Computed values

| formula | space group | system | theory | result |
|---|---|---|---|---|
| Ni₆Ta₇ | R3̄m, rhombohedral | - | AM05 | volume 14 Å^3/atom |
| MgZrO3 | R3c | (11-20) surface, ending in O over 2 O | DFT (r2SCAN) | position of filled surface states above the valence band edge 0.74 eV; empty surface state depth below EC 0.21 eV; tensile surface stress τ averaged over in-plane directions 0.5 N/m |